Calculated properties

Cd₂NbSbO₇ (Imma) by DFT-r2SCAN → unit cell volume 555.7 Å³, number of formula units Z 4
ScZnSn (Cmcm) by optPBE-vdW → unit cell volume 244.9 Å³, number of formula units Z 4
Y₄IrSi₃ (Pmm2) by DFT-r2SCAN → unit cell volume (Z = 1) 175.3 Å³
HgTi₂Se₄ (C2/m) by r2SCAN+rVV10 → unit cell volume (14 atoms) 381.5 Å³
Ru2Ge3 (P-4c2) by OFR2 → unit cell volume 302.2 Å³, number of formula units Z 4, volume per atom 15.11 Å³
magnesium germanium diarsenide (I4̄2d) by DFT-r2SCAN → unit cell volume 394.8 Å³, number of formula units Z 4
Rb₃KI₄ (Pm3̄m) by DFT-PBEsol → unit cell volume (8 atoms) 379.0 Å³
K3CdB5O10 (P21/c) by vdW-DF2 → unit cell volume (Z = 4) 1097 Å³